Calculated properties

Q: What does SCAN+rVV10 give for AgCu2SbTe4 [I-42m] (on the lattice of AgCu2AsTe4)?
A: The near-Fermi-level density of states (DOS, window half-width ≈ 0.2 eV) is 0.146 states/eV per atom.

Q: What does r²SCAN give for hexagonal In3 Pd1 Sn2 Sr3 [P-62m]?
A: The shear modulus of elasticity is 29.3 GPa, the Young's modulus is 72.3 GPa, the Poisson ratio is 0.23, the density is 6.25 g cm⁻³, the bulk modulus B is 45.4 GPa and the universal anisotropic index is 0.29.

Q: What does r²SCAN+U give for Li2CoBr4 [P2/m]?
A: The E(VB) − E(VB−1) in the spin channel of the valence-band maximum is 0.09 eV.

Q: What does r²SCAN give for rhombohedral Ba3 O9 Rh2 [R-3c]?
A: The C11 is 158 GPa, the C12 is 64.5 GPa, the C13 is 43.0 GPa, the C33 is 118 GPa, the C44 is 23.3 GPa and the C14 is -0.8 GPa.

Task: estimate the r²SCAN result for Ti2Pd3In [P-3m1].
Answer: Ti 3d projected DOS at the Fermi level (states/eV per Ti atom) 1.72, Pd 4d projected DOS at the Fermi level (states/eV per Pd atom) 0.29, In 5s projected DOS at the Fermi level (states/eV per In atom) 0.034 and In 5p projected DOS at the Fermi level (states/eV per In atom) 0.42

Task: estimate the r²SCAN+U result for trigonal Cr1 Ho1 O6 Te1 [P-31c] (300 K).
Answer: median mean free path of heat carriers 59 nm, median heat-carrier speed 3.0 km s⁻¹ and median τ_ph (heat carriers) 18 ps

Task: estimate the r²SCAN+DMFT at 600 K with a fixed double counting result for Y12MnCo4Pb [Immm] (double counting: fixed, bands: r2scan, kelvin: 600).
Answer: percentage of magnetic-ion-derived states at the poorer edge of the DMFT gap E_g, reported as 0 if E_g is zero or set by a wide band 0.00 %

Task: estimate the r²SCAN result for TiSiC2 [P63mc] (at 5 GPa).
Answer: lowest ω_opt(Γ) (< 0 if imaginary) 105.0 cm-1, mean κ_lat (T = 300 K) 88.42 W/m·K, basal-plane (⊥ c) lattice thermal conductivity at T = 300 K 105.3 W/m·K, lattice thermal conductivity κ_L along c at 300 K 54.60 W/m·K and isotopically pure lattice thermal conductivity κ_pure at 300 K, averaged over x, y and z 95.18 W/m·K